| crystal | symmetry | case | functional | remark | result |
|---|---|---|---|---|---|
| skutterudite RhAs3 | - | - | BEEF-vdW | - | E_form -0.35 eV per atom |
| PtTe2 | P-3m1 | shear strain of +0.75% between the [1-100] and [11-20] directions | PET-MAD-S 1.6 (machine-learned potential) | - | lowest optical phonon frequency at Γ (imaginary shown as negative) 103.2 cm-1 |
| Ba2TiSe4 | P21/m | - | r²SCAN+rVV10 | - | E_form -1.97 eV per atom |
| Rb2CoSe2 | Ibam | at 300 K | r²SCAN+rVV10 | - | phonon frequency below which 50% of the heat is carried for a grain size of 100 nm 36 cm-1; phonon frequency below which 90% of the heat is carried for a grain size of 100 nm 86 cm-1 |
| GaIBr | C2/m | - | rVV10 | doubtful: the cell and its end members may not have kept one structure | excess enthalpy over a mechanical mixture of C2/m GaI2 and C2/m GaBr2 7.612 meV atom⁻¹ |
| Ba3SnO5 | P-43m | fixed Ba3GeO5 cell | OFR2 | doubtful | hole eff. mass (directional harmonic avg.) 1.019 m₀ |
| NbRh5Ga4 | P4/mmm | - | r2SCAN meta-GGA | - | elastic stiffness C11 352 GPa; elastic stiffness C12 142 GPa; elastic stiffness C13 165 GPa; elastic stiffness C33 335 GPa; elastic stiffness C44 104 GPa; elastic stiffness C66 85.1 GPa |
| RbMgCrCl6 | P312 | - | HSE06 hybrid DFT | - | theoretical min. direct gap 4.18 eV |
| LiSr2(CN2)I3 | Fd-3m | - | r²SCAN shifted to the HSE06 gap | - | static refractive index n(0) 1.99; high-frequency relative permittivity 3.96; 589 nm refractive index 2.04; V-number 27; direct optical absorption onset E_onset at 1 μm⁻¹ 5.38 eV; theoretical onset energy in excess of the band gap Eg 0.11 eV |
| Sr3Fe2IrO9 | C2/m | - | r²SCAN+U | - | 3d orbital population per Fe atom (occupied states) 5.7; iron 3d band centre (filled states only, valence band top at zero) -5.60 eV; 5d orbital population per Ir atom (occupied states) 6.1; iridium 5d band centre (filled states only, valence band top at zero) -5.29 eV; 2p orbital population per O atom (occupied states) 5.1; oxygen 2p band centre (filled states only, valence band top at zero) -2.82 eV |
| Y9Al5S21 | R3 | - | r2SCAN meta-GGA | - | theoretical energy gap 2.84 eV |
| cubic elpasolite Cs2KMnF6 | - | - | DFT (PBEsol) | - | E_form -2.71 eV per atom |